Calculations on InPSeSi (space group R3m) with r²SCAN+rVV10 yield a volume of 24.5 Å³/atom.

Calculations on AsRh₄Sb₃Se₄ (space group R3) with DFT-r2SCAN yield a volume of 19.5 Å³/atom.

With DFT-PBEsol, we obtain for Pb4CdS3Se2 (space group I4/mmm) (-1.2% uniaxial strain along [001]) a volume of 25.7 Å³/atom.

With DFT-r2SCAN, we obtain for Fe2Ge (space group Pnma) a volume of 12.7 Å³/atom.

With DFT-r2SCAN, we obtain for PSc₆Se₂Te₃ (space group C2/m) a volume of 22.6 Å³/atom.

With PBEsol+D3(BJ), we obtain for ordered In₀.₂₅Ga₀.₅Al₀.₂₅Sb₀.₅As₀.₅ (space group Amm2) a volume of 26.2 Å³/atom.

With DFT-HSE06, we obtain for the scandium lead tantalum oxide ScPb₂TaO₆ (space group I4/m) (at 6 GPa) a volume of 12.9 Å³/atom.

Calculations on ZnGeWO6 (space group P-31c) with DFT-PBEsol yield a volume of 10.1 Å³/atom.